* Zr6RuTeSe (space group P-6): PET-OMat-S (machine-learned potential) cell volume (Z = 1) 188.1 Å³
* OsTe$_{2}$ (space group No. 205): rVV10 cell volume 282.5 Å³, number of formula units Z 4, volume per atom 23.54 Å³
* Au (space group I4/mmm): DFT-PBE cell volume 36.76 Å³, number of atoms in the cell 2, volume per atom 18.38 Å³
* Hf3PtS4Te4 (space group P2/m): rev-vdW-DF2 cell volume 308.7 Å³, number of formula units Z 1
* alpha-Al: LAK cell volume (4 atoms) 63.28 Å³
* ScZn$_{3}$AlO$_{6}$ (space group No. 160): DFT-PBEsol cell volume (hexagonal axes) 367.9 Å³, number of atoms in the cell 33
* CuTlSe$_{2}$ (space group No. 122): DFT-PBEsol cell volume 402.8 Å³, number of atoms in the cell 16
* B3Al4NAs6 (space group R3m): DFT-PBEsol cell volume (hexagonal axes, 42 atoms) 715.9 Å³